formula  symmetry  method  calculated band gap [eV]
Ba3ZnCd2  P-3m1  LDA  0.00